formula; symmetry; case; theory; longitudinal modulus M passed to AMSET [GPa]
lanthanum indium oxide La₃InO₆; Cmc2₁, no. 36; -; strained cells' stresses (r²SCAN); 180
mercury selenide Hg₂Se₅; C2, no. 5; temperature: 600, bands: hse06, carriers: electrons, doping: 19; strained cells' stresses (r²SCAN+rVV10); 41
MgSb2O4; P42/mbc; temperature: 900, bands: hse06, carriers: holes, doping: 19; strained cells' stresses (r²SCAN); 91